compound; space group; functional; remark; result
YP3O9; C2221; DFT (r2SCAN); -; "pressure derivative of the band gap 40.1 meV/GPa; computed dE_g/d ln V -3.26 eV; computed dE_g^dir/d ln V -3.25 eV; bulk modulus under hydrostatic loading 81.3 GPa"
In2IrO6; P42/mnm; DFT (r2SCAN); -; "pressure derivative of the band gap -3.6 meV/GPa; computed dE_g/d ln V 0.66 eV; computed dE_g^dir/d ln V 0.85 eV; d ln μ/d ln V of the magnetic moment μ 1.02; bulk modulus under hydrostatic loading 187 GPa"
K2MnCr2S6; C2/m; DFT (r2SCAN); -; "pressure derivative of the band gap 24.2 meV/GPa; computed dE_g/d ln V -1.15 eV; computed dE_g^dir/d ln V -0.94 eV; d ln μ/d ln V of the magnetic moment μ 0.38; bulk modulus under hydrostatic loading 47.7 GPa"
Bi2HfS5; Cmcm; r2SCAN+rVV10; -; "pressure derivative of the band gap -78.7 meV/GPa; computed dE_g/d ln V 3.84 eV; computed dE_g^dir/d ln V 2.17 eV; bulk modulus under hydrostatic loading 48.8 GPa"
Ca5P3F; P63/mcm; DFT (r2SCAN); -; "pressure derivative of the band gap -31.5 meV/GPa; computed dE_g/d ln V 1.77 eV; computed dE_g^dir/d ln V 1.64 eV; bulk modulus under hydrostatic loading 56.1 GPa"
BaSr2(AsO4)2; R-3m; DFT (r2SCAN); -; "pressure derivative of the band gap 65.0 meV/GPa; computed dE_g/d ln V -5.56 eV; computed dE_g^dir/d ln V -4.47 eV; bulk modulus under hydrostatic loading 85.5 GPa"
CsLiZrS3; Cmcm; DFT (r2SCAN); -; "pressure derivative of the band gap -16.5 meV/GPa; computed dE_g/d ln V 0.58 eV; computed dE_g^dir/d ln V 0.84 eV; bulk modulus under hydrostatic loading 34.8 GPa"
TiSn9O20; C2/m; DFT (r2SCAN); -; "pressure derivative of the band gap 50.7 meV/GPa; computed dE_g/d ln V -10.5 eV; bulk modulus under hydrostatic loading 206 GPa"
marcasite-type RuP2; Pnnm; DFT (r2SCAN); -; "pressure derivative of the band gap -0.3 meV/GPa; computed dE_g/d ln V 0.07 eV; computed dE_g^dir/d ln V -1.42 eV; bulk modulus under hydrostatic loading 197 GPa"
SnGeO3; P21/c; r2SCAN+rVV10; -; "pressure derivative of the band gap -149 meV/GPa; computed dE_g/d ln V 1.87 eV; computed dE_g^dir/d ln V 1.98 eV; bulk modulus under hydrostatic loading 12.6 GPa"
K2Dy4Cu4Se9; C2/m; DFT (r2SCAN); 4f levels left out; "pressure derivative of the band gap -47.6 meV/GPa; computed dE_g/d ln V 2.42 eV; computed dE_g^dir/d ln V 1.86 eV; bulk modulus under hydrostatic loading 50.7 GPa"
PbCeV2O8; I-4m2; DFT (r2SCAN); -; "pressure derivative of the band gap -7.3 meV/GPa; computed dE_g/d ln V 0.79 eV; computed dE_g^dir/d ln V 0.90 eV; bulk modulus under hydrostatic loading 108 GPa"
C12H8CoN8; P-1; r2SCAN+rVV10; -; "pressure derivative of the band gap -34.1 meV/GPa; computed dE_g/d ln V 0.53 eV; computed dE_g^dir/d ln V 0.56 eV; d ln μ/d ln V of the magnetic moment μ -0.01; bulk modulus under hydrostatic loading 15.5 GPa"
beta-Mg2P2O7; C2/m; DFT (r2SCAN); -; "pressure derivative of the band gap 58.5 meV/GPa; computed dE_g/d ln V -7.50 eV; computed dE_g^dir/d ln V -5.93 eV; bulk modulus under hydrostatic loading 128 GPa"
Ca6Se5; C2/m; r2SCAN+rVV10; -; "pressure derivative of the band gap -12.9 meV/GPa; computed dE_g/d ln V 0.59 eV; computed dE_g^dir/d ln V 0.67 eV; bulk modulus under hydrostatic loading 45.9 GPa"
Ba3Sc2S6; I4/mmm; r2SCAN+rVV10; -; "pressure derivative of the band gap -23.7 meV/GPa; computed dE_g/d ln V 1.29 eV; computed dE_g^dir/d ln V 1.29 eV; bulk modulus under hydrostatic loading 54.4 GPa"